We ran DFT-r2SCAN on tetragonal hafnium vanadium oxide HfV₂O₄ in I4₁/amd, no. 141 and found that its conventional cell volume is 289.5 Å³ and its number of formula units Z is 4.